crystal & symmetry & theory & result \\
\hline
Fe2V4O13 & P21/c & r2SCAN+U & elastic modulus c$_{44}$ 19.6 GPa; elastic modulus c$_{55}$ 28.0 GPa; elastic modulus c$_{66}$ 40.4 GPa; elastic modulus c$_{15}$ 16.5 GPa; elastic modulus c$_{25}$ 12.8 GPa; elastic modulus c$_{35}$ 24.3 GPa \\
Fe2VAl & I4/mmm & r²SCAN & average volume per atom 11.3 Å^3/atom \\
triclinic In$_{4}$Sn$_{3}$O$_{12}$(001) on a monoclinic As$_{2}$Te$_{3}$(001) substrate & - & r2SCAN+rVV10 with HSE06 band edges & valence band discontinuity ΔE$_{v}$ (positive if higher in the film) -2.90 eV; conduction band discontinuity ΔE$_{c}$ (positive if higher in the film) -0.78 eV \\
ordered Zr$_{0.25}$Ti$_{0.75}$N & Cmmm & GGA-PBEsol & average volume per atom 9.9 Å^3/atom \\